1. CaCu2Ga [R-3m]: r2SCAN ρλ along the worst axis 28.0 ×10⁻¹⁶ Ω m²
2. HfCoGa [P-62m]: r2SCAN ρλ along the worst axis 25.5 ×10⁻¹⁶ Ω m², spin polarization of the current 12 %
3. Ho3Ru2Ge3 [Cmcm]: r2SCAN ρλ along the worst axis 47.0 ×10⁻¹⁶ Ω m²
4. Sc4Pd3Ag [P4/mmm]: r2SCAN ρλ along the worst axis 16.1 ×10⁻¹⁶ Ω m²
5. Sr2Mn2CuAs2O2 [I-4m2]: r2SCAN ρλ along the worst axis 601 ×10⁻¹⁶ Ω m², spin polarization of the current -12 %
6. LiCo6P4 [P-6m2]: r2SCAN ρλ along the worst axis 36.2 ×10⁻¹⁶ Ω m²
7. Ti2Se3 [C2/m]: r2SCAN ρλ along the worst axis 51.5 ×10⁻¹⁶ Ω m²
8. Y4ScSe5 [I4/mmm]: r2SCAN ρλ along the worst axis 15.7 ×10⁻¹⁶ Ω m²
9. NiPtGe2 [Pmn21]: r2SCAN ρλ along the worst axis 19.3 ×10⁻¹⁶ Ω m²
10. K4Pu3HfS8 [R-3m]: r²SCAN+rVV10 ρλ along the worst axis 364 ×10⁻¹⁶ Ω m², spin polarization of the current 100 %
11. Ni8AlGe2 [Immm]: r2SCAN ρλ along the worst axis 18.5 ×10⁻¹⁶ Ω m²
12. Sr3Ni3Ga4 [R3m]: r2SCAN ρλ along the worst axis 88.9 ×10⁻¹⁶ Ω m²
13. MnPd9Ga2 [P4/mmm]: r2SCAN ρλ along the worst axis 22.0 ×10⁻¹⁶ Ω m²
14. AuSi [C2/m]: r2SCAN ρλ along the worst axis 49.7 ×10⁻¹⁶ Ω m²
15. Ba8Rh3RuO16 [I4/mmm]: r2SCAN ρλ along the worst axis 919 ×10⁻¹⁶ Ω m², spin polarization of the current -77 %
16. La2Pd3Ge [Fmmm]: r2SCAN ρλ along the worst axis 30.2 ×10⁻¹⁶ Ω m²
17. CaRhP [I41md]: r2SCAN ρλ along the worst axis 32.6 ×10⁻¹⁶ Ω m²
18. Zn8GaAl2 [C2/m]: r2SCAN ρλ along the worst axis 8.03 ×10⁻¹⁶ Ω m²
19. LaMg3Pd2 [P6/mmm]: r2SCAN ρλ along the worst axis 21.6 ×10⁻¹⁶ Ω m², spin polarization of the current -15 %
20. ScBC [Immm]: r2SCAN ρλ along the worst axis 29.2 ×10⁻¹⁶ Ω m²
21. Ca2Pd3AuSn4 [P-4m2]: r2SCAN ρλ along the worst axis 29.7 ×10⁻¹⁶ Ω m²
22. Ti3Rh4Zn [P4/mmm]: r2SCAN ρλ along the worst axis 25.7 ×10⁻¹⁶ Ω m²
23. Sc5PTe4 [R-3m]: r2SCAN ρλ along the worst axis 33.0 ×10⁻¹⁶ Ω m²
24. YbCuAl2 [R-3m]: r2SCAN ρλ along the worst axis 16.1 ×10⁻¹⁶ Ω m²
25. LiMg3Zn [Cmcm]: r2SCAN ρλ along the worst axis 17.4 ×10⁻¹⁶ Ω m²
26. Ho2In [P63/mmc]: r2SCAN ρλ along the worst axis 24.2 ×10⁻¹⁶ Ω m², spin polarization of the current 32 %
27. Y3InO [P63/mmc]: r2SCAN ρλ along the worst axis 30.2 ×10⁻¹⁶ Ω m², spin polarization of the current 19 %
28. MgPdSn2 [P21/m]: r2SCAN ρλ along the worst axis 23.8 ×10⁻¹⁶ Ω m²
29. MoIr2Ge3 [Pmc21]: r2SCAN ρλ along the worst axis 31.5 ×10⁻¹⁶ Ω m²
30. HfZrTiNi2Pd2As4 [Pm]: r2SCAN ρλ along the worst axis 254 ×10⁻¹⁶ Ω m²
31. NbPd6In [P4/mmm]: r2SCAN ρλ along the worst axis 51.1 ×10⁻¹⁶ Ω m²
32. La4AsTeSe2 [P2/m]: r²SCAN+rVV10 ρλ along the worst axis 29.2 ×10⁻¹⁶ Ω m²